Computed values

Calculations on titanium(III) nitride with DFT (LDA) yield a unit-cell volume (Z = 4) of 72.59 Å³ and a volume per atom of 9.074 Å³. With DFT (r2SCAN), we obtain for Li5 P3 Zn2 (P3m1) a unit-cell volume (10 atoms) of 145.2 Å³ and a volume per atom of 14.52 Å³. Calculations on K2WO4 (C2/m) with DFT (PBEsol) yield a unit-cell volume (Z = 4) of 510.5 Å³. Calculations on rocksalt zinc telluride with DFT (r2SCAN) yield a unit-cell volume of 188.0 Å³ and a number of atoms in the cell of 8. Calculations on C14H10Al2Cl4O4 (P-1) with r²SCAN+D4 yield a unit-cell volume of 447.1 Å³, a number of formula units Z of 1 and a volume per atom of 13.15 Å³. With DFT (r2SCAN), we obtain for Cu8 Rh7 Sr3 (Cmmm) a unit-cell volume (36 atoms) of 587.9 Å³. Calculations on phenacite-type trigermanium tetranitride with r²SCAN0 yield a unit-cell volume (Z = 2) of 169.3 Å³. Calculations on Bi2 Ge1 Se4 (R3m) with vdW-DF3-opt2 yield a unit-cell volume (hexagonal axes) of 583.7 Å³ and a number of atoms in the cell of 21.